Calculated properties

monoclinic Sn5GeSi3C3 (space group Cm) (biaxially strained by +2% in the (010) plane) was studied in PBEsol, where its lowest optical-branch frequency at the BZ center (negative for an imaginary mode) equals 69.28 cm⁻¹. Within r2SCAN, rhombohedral Sc4Co2Ag (space group R-3m) is found to have a N_3d(E_F) of Sc in states/(eV·Sc atom) of 0.59, a N_3d(E_F) of Co in states/(eV·Co atom) of 0.26 and a N_4d(E_F) of Ag in states/(eV·Ag atom) of 0.052. Neutral Sr(Ga) in cubic Sr3GaO (space group Pm-3m) (supercell size: 40 atoms) was studied in PBEsol, where its electronic density of states near the Fermi level (within about 0.4 eV) equals 0.613 states/eV per atom. Within r2SCAN+U, orthorhombic Co3(AsO4)2 (space group Amm2) is found to have a computed E_g^dir of 2.74 eV. Within r2SCAN with HSE06 band edges, Be(B) in tetragonal AgBSe2 (space group I-42d) is found to have a charge-state transition level (0/-) referenced to the VBM of 0.06 eV and a charge-state transition level (0/-) under the CBM of 2.56 eV. Within r2SCAN+U, corundum-type Co2O3 is found to have a 3d-projected electron count per Co site in the occupied bands of 7.2, an occupied Co 3d band center relative to the valence band maximum of -1.99 eV, a 2p-projected electron count per O site in the occupied bands of 5.0 and an occupied O 2p band center relative to the valence band maximum of -3.63 eV. Neutral V(O) in triclinic CaZrGeO5 (space group P-1) (2i site at (0.28, 0.37, 0.6), O-rich conditions) was studied in r2SCAN, where its formation energy equals 4.10 eV. orthorhombic CaPtSi (space group Pnma) was studied in r2SCAN, where its shear modulus G equals 42.2 GPa, its Young's modulus (Y) equals 112 GPa, its Poisson's ratio ν equals 0.33, its ρ_calc equals 7.82 g/cm3, its bulk modulus equals 110 GPa and its universal anisotropy equals 0.28.